DFT results

CuGd3O6 in No. 2
functional: DFT (r2SCAN)
volume of the conventional unit cell: 133.6 Å³
number of atoms in the cell: 10

VMgO3 in No. 63
functional: DFT (r2SCAN)
volume of the conventional unit cell: 277.3 Å³
number of atoms in the cell: 20
volume per atom: 13.86 Å³

Ba2Sc2AsP in Imma
functional: DFT (r2SCAN)
volume of the conventional unit cell: 794.3 Å³
number of formula units Z: 4

Ga2AlLi3O6 in No. 8
functional: MACE-MPA-0 (machine-learned potential)
volume of the conventional unit cell (Z = 2): 263.7 Å³
volume per atom: 10.99 Å³

cubic SrTiO3 in Pm-3m
functional: PBEsol+U
volume of the conventional unit cell (5 atoms): 60.38 Å³

β-NaFeO2-type ZnGeN2
functional: DFT (LDA)
volume of the conventional unit cell (Z = 4): 177.6 Å³

CaZnAsI in R-3m
functional: r2SCAN+D3(BJ)
volume of the conventional unit cell (hexagonal axes, 24 atoms): 650.6 Å³
volume per atom: 27.11 Å³

GeSb2Se4 in No. 160
functional: rev-vdW-DF2
volume of the conventional unit cell (hexagonal axes, 21 atoms): 545.8 Å³
volume per atom: 25.99 Å³